Simulation summary

When an O_{N}-Ca_{Al} pair in wurtzite AlN is calculated with HSE06 (remark: at or just beyond a band edge in HSE06), the transition level (0/2-) above Ev is 5.80 eV and the transition level (0/2-) below Ec is -0.20 eV.

We ran r²SCAN with HSE06 band edges on a Cdᵢ center in MgCd₃O₄ (Pmmm, no. 47) (remark: further charges may be stable) and found that its double donor level (2+/1+) above Ev is 1.27 eV, its double donor level (2+/1+) below Ec is 0.01 eV and its donor level (1+/0) below Ec is 0.00 eV.

We ran DD-RSH-CAM on a F_{Se} center in SrCuScSe₂S (Cmcm, no. 63) and found that its donor level (1+/0) above Ev is 1.99 eV and its donor level (1+/0) below Ec is 0.03 eV.

When a V_{Li} center in Na₂Li(NH₂)₃ (P4₂/m, no. 84) is calculated with DD-RSH-CAM (remark: further charges may be stable), the acceptor level (0/1-) above Ev is 2.25 eV and the acceptor level (0/1-) below Ec is 3.95 eV.

We ran HSE06 on a V_{O} center in a-Al₄₀O₆₀ (site-to-site average) (remark: this method failed its lab check; a learned potential made the glass) and found that its double donor level (2+/1+) above Ev is 4.46 eV, its double donor level (2+/1+) below Ec is 1.00 eV, its donor level (1+/0) above Ev is 3.39 eV, its donor level (1+/0) below Ec is 2.07 eV, its double acceptor level (1-/2-) above Ev is 5.04 eV and its double acceptor level (1-/2-) below Ec is 0.42 eV.

We ran PBE0 on a Fᵢ-Ba_{Hf} pair in m-HfO₂ (remark: Ba_Hf–F_i can rearrange into a lower defect) and found that its acceptor level (0/1-) above Ev is 1.33 eV and its transition level (1-/3-) above Ev is 2.60 eV.

When a vanadium dopant on a Si site next to a Si-on-C antisite defect in 4H-SiC (P6₃mc, no. 186) is calculated with HSE06, the acceptor level (0/1-) above Ev is 2.20 eV and the acceptor level (0/1-) below Ec is 0.94 eV.

When a C_{O} center in Lu₂O₂(O₂) (C2/m, no. 12) (on the 4i (0.4, 0, 0.55) site) is calculated with HSE06 (remark: further charges may be stable), the transition level (2+/1-) above Ev is 1.48 eV, the transition level (2+/1-) below Ec is 4.45 eV, the double acceptor level (1-/2-) above Ev is 3.18 eV and the double acceptor level (1-/2-) below Ec is 2.75 eV.

We ran r2SCAN on a V_{O}-Hf_{Y} pair in cubic Y₂O₃ and found that its triple donor level (3+/2+) above Ev is 2.10 eV, its double donor level (2+/1+) above Ev is 3.10 eV, its donor level (1+/0) above Ev is 4.23 eV, its acceptor level (0/1-) above Ev is 4.62 eV and its double acceptor level (1-/2-) above Ev is 4.68 eV.

When a C_{N} center in h-BN (P6₃/mmc, no. 194) is calculated with r2SCAN, the donor level (1+/0) above Ev is -0.17 eV and the acceptor level (0/1-) above Ev is 1.93 eV.

We ran DD-RSH-CAM on a V_{F} center in YSeF (P2₁/m, no. 11) (2e site (0.91, 0.25, 0.69)) and found that its donor level (1+/0) above Ev is 3.64 eV and its donor level (1+/0) below Ec is 0.07 eV.

We ran DD-RSH-CAM on a V_{O} center in La₂SiO₅ (C2/c, no. 15) (8f site, fractional coordinates 0.02, 0.09, 0.89) (remark: further charges may be stable) and found that its double donor level (2+/1+) above Ev is 4.98 eV, its double donor level (2+/1+) below Ec is 2.92 eV, its donor level (1+/0) above Ev is 5.96 eV, its donor level (1+/0) below Ec is 1.94 eV, its acceptor level (0/1-) above Ev is 7.04 eV and its acceptor level (0/1-) below Ec is 0.86 eV.

When a Cl_{S} center in layered monoclinic GeS₂ (4e site (0.22, 0.04, 0.38)) is calculated with HSE06, the donor level (1+/0) above Ev is 2.16 eV, the donor level (1+/0) below Ec is 1.31 eV, the acceptor level (0/1-) above Ev is 2.44 eV and the acceptor level (0/1-) below Ec is 1.03 eV.

We ran r²SCAN with HSE06 band edges on a V_{O} center in Sn₅W₈O₂₂ (P6₃/m, no. 176) (2a (0, 0, 0.25)) and found that its double donor level (2+/1+) above Ev is 1.04 eV, its double donor level (2+/1+) below Ec is 1.31 eV, its donor level (1+/0) above Ev is 1.35 eV and its donor level (1+/0) below Ec is 1.01 eV.

When Nd at the In position in In2Ba4Te2Se5 (P4/mbm) is calculated with r²SCAN+rVV10 with HSE06 band edges (remark: further charges may be stable; 4f levels left out), the donor level (1+/0) above Ev is 0.16 eV and the donor level (1+/0) below Ec is 2.50 eV.

When a W_{Nb} center in GeNb₂O₆ (Cc, no. 9) (4a (0.33, 0.26, 0.02)) is calculated with DD-RSH-CAM (remark: further charges may be stable), the donor level (1+/0) above Ev is 2.09 eV and the donor level (1+/0) below Ec is 0.99 eV.